Calculated properties

tetragonal Zr4CoPd [P4/mmm] by r2SCAN meta-GGA -> N(E) within ~0.2 eV of EF 0.818 states/eV per atom, spin polarisation near the Fermi level 6.10 %, maximum local spin moment 1.527 μB
rhombohedral TiCrC2 [R3m], in the TiMoC2 lattice by DFT-LDA -> N(E) within ~0.2 eV of EF 0.112 states/eV per atom
tetragonal Ta7Ni [I4/mmm] by rSCAN -> N(E) within ~0.2 eV of EF 0.712 states/eV per atom
InGa4Bi [P6/mmm] by vdW-DF3-opt2 (remark: doubtful) -> N(E) within ~0.2 eV of EF 0.327 states/eV per atom
tetragonal PtSi (platinum monosilicide) [P4/nmm] by DFT (PBEsol) -> N(E) within ~0.2 eV of EF 0.131 states/eV per atom, polycrystalline shear modulus in the Voigt-Reuss-Hill approximation 84.82 GPa, E_VRH 223.3 GPa, second-order elastic constant C11 252.0 GPa, second-order elastic constant C12 177.1 GPa, second-order elastic constant C13 138.5 GPa
orthorhombic MnPt7 [Cmmm] by r²SCAN+SOC -> N(E) within ~0.2 eV of EF 1.008 states/eV per atom, maximum local spin moment 4.007 μB, max. abs. orbital moment on a single atom 0.028 μB
rhombohedral ZnSnAs2 (zinc tin diarsenide) [R3m] by HSE06 hybrid DFT -> N(E) within ~0.2 eV of EF 0.014 states/eV per atom
tetragonal Ca4Mg(110) surface [I4/m], thickness t = 13.6 Å by DFT (PBEsol) -> N(E) within ~0.2 eV of EF 1.418 states/eV per atom
hexagonal Ta4Cr3 [P6/mmm] by DFT (PBEsol) -> N(E) within ~0.2 eV of EF 0.778 states/eV per atom
tetragonal Pb2RuTaO6 [P4/mmm] by AM05 -> N(E) within ~0.2 eV of EF 0.367 states/eV per atom, spin polarisation near the Fermi level -22.17 %, maximum local spin moment 0.532 μB
LaFeSi3 [I4mm] by HSE06 hybrid DFT -> N(E) within ~0.2 eV of EF 0.315 states/eV per atom, polycrystalline shear modulus in the Voigt-Reuss-Hill approximation 76.10 GPa, E_VRH 189.2 GPa, second-order elastic constant C11 217.5 GPa, second-order elastic constant C12 71.57 GPa, second-order elastic constant C13 76.10 GPa
monoclinic CuAg3In2 [P2/m] by r²SCAN+rVV10 -> N(E) within ~0.2 eV of EF 0.283 states/eV per atom
hexagonal YHfB4 [P6/mmm] by OFR2 -> N(E) within ~0.2 eV of EF 0.220 states/eV per atom
cubic Tl2WBr6 [Fm-3m], -1% biaxial strain parallel to (111) by DFT-LDA -> N(E) within ~0.2 eV of EF 1.048 states/eV per atom
trigonal Co2Pt [P-3m1], -1% biaxial strain parallel to (0001) by PBEsol+SOC -> N(E) within ~0.2 eV of EF 0.852 states/eV per atom, maximum local spin moment 1.735 μB, max. abs. orbital moment on a single atom 0.084 μB
hexagonal YCo3Ni2 [P6/mmm], two-up, one-down spin sequence by DFT-LDA -> N(E) within ~0.2 eV of EF 1.717 states/eV per atom, maximum local spin moment 0.015 μB, relative energy vs. the run started with all spins parallel 80.81 meV per Co atom
hexagonal PtZn2Ge [P6_3/mmc], -3% biaxial strain parallel to (0001) by r2SCAN meta-GGA -> N(E) within ~0.2 eV of EF 0.210 states/eV per atom, strain energy per atom 31.74 meV per atom, average of the two in-plane principal stresses (tension taken as positive) -11.45 GPa
tetragonal MgZn8 [I4/mmm] by DFT (PBEsol) -> N(E) within ~0.2 eV of EF 0.298 states/eV per atom
tetragonal ZrTi2CuN [P4/mmm] by DFT (PBEsol) -> N(E) within ~0.2 eV of EF 0.795 states/eV per atom, polycrystalline shear modulus in the Voigt-Reuss-Hill approximation 93.22 GPa, E_VRH 237.3 GPa, second-order elastic constant C11 344.1 GPa, second-order elastic constant C12 99.61 GPa, second-order elastic constant C13 77.98 GPa
rhombohedral In3B2NAs4 [R3m] by optB86b-vdW -> N(E) within ~0.2 eV of EF 0.181 states/eV per atom
Zr2Sn [I4/mmm], (100) surface, 9.3 Å film by GAM -> N(E) within ~0.2 eV of EF 1.347 states/eV per atom
tetragonal SrPd2GeP [I4mm] by LDA (VWN) -> N(E) within ~0.2 eV of EF 0.471 states/eV per atom
tetragonal Ti4IrAu [P4/mmm] by vdW-DF2 -> N(E) within ~0.2 eV of EF 0.559 states/eV per atom
cubic OsSi2 (osmium disilicide) [Fm-3m], in the FeSi2 lattice by OFR2 -> N(E) within ~0.2 eV of EF 0.521 states/eV per atom, average Fermi velocity 7.530 10⁵ m/s